DFT results

| formula | symmetry | method | result |
|---|---|---|---|
| NiInHfS3 | P-1 | r²SCAN | per-atom electron population of the occupied Ni(3d) states 8.7; mean energy of the filled nickel 3d states measured from the Fermi level -1.98 eV; per-atom electron population of the occupied In(5s) states 1.8; mean energy of the filled indium 5s states measured from the Fermi level -3.38 eV; per-atom electron population of the occupied In(5p) states 1.0; per-atom electron population of the occupied Hf(5d) states 2.8 |
| Sc<sub>6</sub>GaAs<sub>2</sub>Se<sub>3</sub> | C2/m, monoclinic | r²SCAN | per-atom electron population of the occupied Sc(3d) states 1.8; mean energy of the filled scandium 3d states measured from the Fermi level -2.87 eV; per-atom electron population of the occupied Ga(4s) states 1.3; mean energy of the filled gallium 4s states measured from the Fermi level -6.26 eV; per-atom electron population of the occupied Ga(4p) states 2.7; mean energy of the filled gallium 4p states measured from the Fermi level -1.45 eV |